Computed values

Formula  Space group  Theory  Remark  Result
CsYMgTeSe2  Cmcm  r2SCAN+rVV10  -  total magnetic moment per formula unit 0.00 μB
LiBiS2  R-3m  HSE06+D3  -  total magnetic moment 0.00 μB per formula unit
monoclinic TlGe3TeI5  No. 6  optB86b-vdW  -  total magnetic moment 0.00 μB/formula unit
monoclinic PdCo2Fe2Ni2  No. 6  HSE06  another spin order may be lower  total spin moment 12.05 μB per formula unit
rhombohedral SnMn3N  No. 166  LAK  -  magnetic moment 0.00 μB/formula unit
cubic calcium metasilicate perovskite  No. 221  r2SCAN  -  net magnetic moment per formula unit 0.00 μB
cubic copper peroxide  No. 227  vdW-DF2  -  net moment 0.00 μB per formula unit
tetragonal MoCu2Se4  No. 121  PBE  -  total spin moment 0.00 μB per formula unit
tetragonal VLiN2  No. 122  r2SCAN  -  magnetic moment 0.00 μB/formula unit
orthorhombic NbTi3N4  No. 25  PBEsol  another spin order may be lower  net moment 1.14 μB per formula unit
orthorhombic Cr4GdNaS8  No. 31  r2SCAN  the magnetic order is undecided  net magnetic moment 5.00 μB/formula unit
monoclinic CuBaB2O5  No. 5  B3LYP  -  net moment 1.00 μB per formula unit
cubic CoTi  No. 221  PBEsol  -  total magnetic moment 0.71 μB/formula unit
tetragonal V4Na2O9  No. 85  r2SCAN+U+rVV10  -  total magnetic moment 0.00 μB per formula unit
BeTiN2  Pna21  r2SCAN+rVV10  -  total spin moment per formula unit 0.00 μB
orthorhombic MoB2O6  No. 31  r2SCAN  -  net magnetic moment 0.00 μB per formula unit
trigonal Cu5In4Co  No. 156  LAK  another spin order may be lower  net moment 1.68 μB/formula unit
tetragonal Co2ThB2C  No. 139  r2SCAN  -  magnetic moment per formula unit 0.00 μB
tetragonal ZnFeCo2  No. 123  TM  other calculations of this phase find no net moment  total magnetic moment per formula unit 5.28 μB
rhombohedral Ti8N5  No. 166  r2SCAN  -  magnetic moment 0.00 μB/formula unit
pyrite-type magnesium peroxide  -  r2SCAN+rVV10  -  magnetic moment 0.00 μB per formula unit
trigonal NiCuRb2Cl6  No. 164  r2SCAN+rVV10  another spin order may be lower  total spin moment 3.0 μB per formula unit
Nb2CSeS  P321  r2SCAN+rVV10  -  magnetic moment 0.00 μB per formula unit
monoclinic CsSiAsTe  No. 15  r2SCAN  -  magnetic moment 0.00 μB/formula unit